DFT results

crystal; symmetry; theory; result
perovskite MgCoH3; -; DFT-PBE; "volume of the conventional unit cell 35.80 Å³; number of formula units Z 1; volume per atom 7.160 Å³"
AlOCl; Pmmn; PET-OMATPES (a learned potential that was trained on r2SCAN), at its own relaxed structure and not DFT's; "volume of the conventional unit cell 91.02 Å³; number of atoms in the cell 6; volume per atom 15.17 Å³"
ordered Mg0.5Zn0.5Se; I-42d, #122; MS1; "volume of the conventional unit cell 396.4 Å³; number of atoms in the cell 16; volume per atom 24.78 Å³"
Nb2Ru3Ag; R-3m, #166; PET-OMat-S (machine-learned potential); volume of the conventional unit cell (hexagonal axes, Z = 3) 290.5 Å³